With r2SCAN, we obtain for MoNiIr2 [Pmmn] a ΔE_hull of 0.0 meV per atom, a crystal binding energy relative to isolated atoms of 6.41 eV per atom, a Fermi-level density of states of 0.67 per eV per atom, a bare electronic specific heat coefficient γ of 6.28 mJ/(mol K²), a ρ of 16.48 g/cc and a ΔE_f with SOC of -0.278 eV per atom.

Calculations on ZrTiW [Imma] with r2SCAN yield a ΔE_hull of 87 meV per atom, a crystal binding energy relative to isolated atoms of 6.09 eV per atom, a Fermi-level density of states of 1.26 per eV per atom, a bare electronic specific heat coefficient γ of 8.94 mJ/(mol K²), a ρ of 9.61 g/cc and a ΔE_f with SOC of 0.025 eV per atom.

Calculations on PdAuGa4 [P4/mmm] with r2SCAN yield a ΔE_hull of 3 meV per atom, a crystal binding energy relative to isolated atoms of 3.49 eV per atom, a Fermi-level density of states of 0.35 per eV per atom, a bare electronic specific heat coefficient γ of 4.92 mJ/(mol K²), a ρ of 8.93 g/cc and a ΔE_f with SOC of -0.351 eV per atom.

With r²SCAN+rVV10, we obtain for AtCl3 [Cmc21] a C_V at 50 K of 47.2 J/(mol K), a C_V at 100 K of 72.4 J/(mol K), a C_V at 200 K of 90.0 J/(mol K), a C_V at 298 K of 94.8 J/(mol K), a C_V at 600 K of 98.4 J/(mol K) and a C_V at 1000 K of 99.2 J/(mol K).

With r2SCAN, we obtain for AgCrZrS4 [P2/m] a vibrational entropy at 50 K of 28.0 J/(mol K), a vibrational entropy at 100 K of 74.2 J/(mol K), a vibrational entropy at 200 K of 157.5 J/(mol K), a vibrational entropy at 298 K of 218.4 J/(mol K), a vibrational entropy at 600 K of 334.6 J/(mol K) and a vibrational entropy at 1000 K of 422.1 J/(mol K).

Calculations on NaMgSb [P4/nmm] with r²SCAN+rVV10 yield a C_V at 50 K of 27.9 J/(mol K), a C_V at 100 K of 51.9 J/(mol K), a C_V at 200 K of 67.2 J/(mol K), a C_V at 298 K of 71.1 J/(mol K), a C_V at 600 K of 73.8 J/(mol K) and a C_V at 1000 K of 74.4 J/(mol K).

Calculations on Ir2CoNi (100) [I-4m2] (7.2 Å film) with PBEsol+DMFT yield a Sommerfeld constant of 34.720 mJ/(mol K²).

With r2SCAN, we obtain for Ca2AgZn [Amm2] a ΔE_hull of 10 meV per atom, a crystal binding energy relative to isolated atoms of 2.40 eV per atom, a Fermi-level density of states of 0.63 per eV per atom, a bare electronic specific heat coefficient γ of 5.92 mJ/(mol K²) and a ρ of 3.96 g/cc.

Calculations on Ba2SiN2 [Cmce] with r2SCAN yield a vibrational entropy at 50 K of 21.5 J/(mol K), a vibrational entropy at 100 K of 58.5 J/(mol K), a vibrational entropy at 200 K of 115.5 J/(mol K), a vibrational entropy at 298 K of 155.5 J/(mol K), a vibrational entropy at 600 K of 234.5 J/(mol K) and a vibrational entropy at 1000 K of 296.0 J/(mol K).

Calculations on Y2Se5 [Cmcm] with r²SCAN+rVV10 yield a ΔE_hull of 17 meV per atom, a crystal binding energy relative to isolated atoms of 4.74 eV per atom, a Fermi-level density of states of 0.14 per eV per atom, a bare electronic specific heat coefficient γ of 2.31 mJ/(mol K²) and a ρ of 5.93 g/cc.

Calculations on hcp Hf [P63/mmc] with r2SCAN yield an isobaric heat capacity at 300 K of 25.0 J/(mol K), a gravimetric heat capacity (T = 300 K) of 0.140 kJ/(kg K) and an electronic heat capacity of 0.5 J/(mol K). Experiment gives it a heat capacity of 26.2 J/(mol K) (hcp, 298 K).

Calculations on BaCoZn2Ge [P4/mmm] with r2SCAN yield a ΔE_hull of 183 meV per atom, a crystal binding energy relative to isolated atoms of 2.92 eV per atom, a Fermi-level density of states of 0.41 per eV per atom, a bare electronic specific heat coefficient γ of 4.85 mJ/(mol K²) and a ρ of 6.43 g/cc.

With r2SCAN, we obtain for LaScIr4 [F-43m] a ΔE_hull of 89 meV per atom, a crystal binding energy relative to isolated atoms of 6.80 eV per atom, a Fermi-level density of states of 0.47 per eV per atom, a bare electronic specific heat coefficient γ of 6.66 mJ/(mol K²), a ρ of 14.71 g/cc and a ΔE_f with SOC of -0.731 eV per atom.

Calculations on Au2Cd [Immm] with PBEsol yield a wavenumber of the lowest-lying optical phonon at the Brillouin zone centre (negative if imaginary) of 67.11 cm^-1, an isotropically averaged linear thermal expansion coefficient (TEC) at 300 K of 19.09 ppm/K, a Grüneisen coefficient at a temperature of 300 K of 3.338, a heat capacity C_p at 300 K of 78.42 J/(mol K) and a standard entropy at 298.15 K of 147.60 J/(mol K).

With r²SCAN, harmonic, at constant volume, we obtain for hexagonal perovskite Ba5Nb4O15 a C_v (r2SCAN, harmonic, T = 298 K) of 485 J/(mol K).

Calculations on Sr6InCr(BO3)6 [R-3] with r²SCAN+U yield a vibrational entropy at 50 K of 35 J/(mol K), a vibrational entropy at 100 K of 147 J/(mol K), a vibrational entropy at 200 K of 381 J/(mol K), a vibrational entropy at 298 K of 576 J/(mol K), a vibrational entropy at 600 K of 1008 J/(mol K) and a vibrational entropy at 1000 K of 1376 J/(mol K).

Calculations on alpha-UOF4 with r2SCAN yield a C_V at 50 K of 39.0 J/(mol K), a C_V at 100 K of 74.4 J/(mol K), a C_V at 200 K of 109.8 J/(mol K), a C_V at 298 K of 125.4 J/(mol K), a C_V at 600 K of 141.6 J/(mol K) and a C_V at 1000 K of 146.4 J/(mol K).

With r²SCAN+rVV10, we obtain for a-Te-Se-Ge (32 at.% Se and 13 at.% Ge, balance Te) (remark: a learned potential made the glass) a vibrational entropy at 300 K of 5.68 k_B per atom and a vibrational zero-point energy of 21.2 meV per atom.

With r2SCAN, we obtain for La2Fe6Co6P7 [P-6] a ΔE_hull of 94 meV per atom, a crystal binding energy relative to isolated atoms of 4.77 eV per atom, a Fermi-level density of states of 0.46 per eV per atom, a bare electronic specific heat coefficient γ of 22.7 mJ/(mol K²) and a ρ of 7.38 g/cc.

Calculations on AgInTe2 [I-42d] with r²SCAN+rVV10 yield a vibrational entropy at 50 K of 43.6 J/(mol K), a vibrational entropy at 100 K of 90.8 J/(mol K), a vibrational entropy at 200 K of 152.4 J/(mol K), a vibrational entropy at 298 K of 190.4 J/(mol K), a vibrational entropy at 600 K of 259.2 J/(mol K) and a vibrational entropy at 1000 K of 310.0 J/(mol K).

With r2SCAN, we obtain for YPdAg2 [I4/mmm] a ΔE_hull of 13 meV per atom, a crystal binding energy relative to isolated atoms of 3.97 eV per atom, a Fermi-level density of states of 0.32 per eV per atom, a bare electronic specific heat coefficient γ of 3.04 mJ/(mol K²) and a ρ of 9.05 g/cc.

With r²SCAN+rVV10, we obtain for amorphous indium zinc aluminum oxide (In0.79Zn0.11Al0.1O1.445) (remark: a learned potential made the glass) a vibrational entropy at 300 K of 2.63 k_B per atom and a vibrational zero-point energy of 62.3 meV per atom.

Calculations on SrAu6Ga4 [P-6m2] with r2SCAN yield a ΔE_hull of 22 meV per atom, a crystal binding energy relative to isolated atoms of 3.45 eV per atom, a Fermi-level density of states of 0.30 per eV per atom, a bare electronic specific heat coefficient γ of 7.7 mJ/(mol K²), a ρ of 12.38 g/cc and a ΔE_f with SOC of -0.389 eV per atom.

Calculations on Ti4Nb3In [P4/mmm] with r2SCAN yield a ΔE_hull of 37 meV per atom, a crystal binding energy relative to isolated atoms of 5.12 eV per atom, a Fermi-level density of states of 1.04 per eV per atom, a bare electronic specific heat coefficient γ of 19.60 mJ/(mol K²) and a ρ of 6.80 g/cc.

Calculations on ThNbC2 [R-3m] with PET-MAD, harmonic, at constant volume, on a structure that the potential relaxed and DFT didn't yield a constant-volume heat capacity C_V at 298 K (MLIP, harmonic approximation) of 81.2 J/(mol K).

Calculations on ZnNiTiO4 [Imma] with r²SCAN+U yield a C_V at 50 K of 15.4 J/(mol K), a C_V at 100 K of 49.0 J/(mol K), a C_V at 200 K of 104.3 J/(mol K), a C_V at 298 K of 133.7 J/(mol K), a C_V at 600 K of 162.4 J/(mol K) and a C_V at 1000 K of 170.1 J/(mol K).

Calculations on Ca3Rh7B2 [R-3m] with r2SCAN yield a ΔE_hull of 36 meV per atom, a crystal binding energy relative to isolated atoms of 5.26 eV per atom, a Fermi-level density of states of 0.62 per eV per atom, a bare electronic specific heat coefficient γ of 17.5 mJ/(mol K²) and a ρ of 7.67 g/cc.

With r2SCAN, we obtain for RhAsS [P213] a wavenumber of the lowest-lying optical phonon at the Brillouin zone centre (negative if imaginary) of 145.9 cm^-1, an isotropically averaged linear thermal expansion coefficient (TEC) at 300 K of 6.854 ppm/K, a Grüneisen coefficient at a temperature of 300 K of 1.434, a heat capacity C_p at 300 K of 66.42 J/(mol K) and a standard entropy at 298.15 K of 70.53 J/(mol K).

With r2SCAN, we obtain for Mg14NbBi [P-6m2] a ΔE_hull of 94 meV per atom, a crystal binding energy relative to isolated atoms of 2.00 eV per atom, a Fermi-level density of states of 0.50 per eV per atom, a bare electronic specific heat coefficient γ of 19.0 mJ/(mol K²), a ρ of 2.98 g/cc and a ΔE_f with SOC of 0.048 eV per atom.

Calculations on Sr2Cu2ZnO2Se2 [I4/mmm] with r2SCAN yield a vibrational entropy at 50 K of 42.3 J/(mol K), a vibrational entropy at 100 K of 119.7 J/(mol K), a vibrational entropy at 200 K of 237.6 J/(mol K), a vibrational entropy at 298 K of 317.7 J/(mol K), a vibrational entropy at 600 K of 468.0 J/(mol K) and a vibrational entropy at 1000 K of 580.5 J/(mol K).

With r2SCAN, we obtain for EuPd3B [Pm-3m] a ΔE_hull of 134 meV per atom, a crystal binding energy relative to isolated atoms of 4.65 eV per atom, a Fermi-level density of states of 1.06 per eV per atom, a bare electronic specific heat coefficient γ of 12.55 mJ/(mol K²) and a ρ of 9.81 g/cc.

Calculations on Ba6Mg11F34 [P-1] with r2SCAN yield a vibrational entropy at 50 K of 92 J/(mol K), a vibrational entropy at 100 K of 321 J/(mol K), a vibrational entropy at 200 K of 816 J/(mol K), a vibrational entropy at 298 K of 1214 J/(mol K), a vibrational entropy at 600 K of 2020 J/(mol K) and a vibrational entropy at 1000 K of 2652 J/(mol K).